Simulation summary

monoclinic BaGa2Si2O8 (C2/c), Cr-for-Ga substitution (CrGa), at (0.13, 0.43, 0.89), Wyckoff 8f / r2SCAN with HSE06 band edges / transition level above valence band (0/-1) 4.89 eV / transition level below conduction band (0/-1) 1.11 eV / transition level above valence band (-1/-2) 5.72 eV / transition level below conduction band (-1/-2) 0.28 eV
rhombohedral Al7As5Sb2 (R3m), at a pressure of 6 GPa / HISS / volume 22.7 Å³/atom
lisiguangite (BiCuPtS3), self-trapped electron polaron / r2SCAN (remark: no self-trapped carrier was found) / trapping energy 0.00 eV
KLiPO3F·H2O (P21/c) / r2SCAN / formation energy -2.17 eV/atom